First-principles data

- ordered Al<sub>0.25</sub>Ga<sub>0.75</sub>P (space group P-43m): DFT (LDA) energy of mixing from AlP and GaP in the F-43m structure 2.145 meV/atom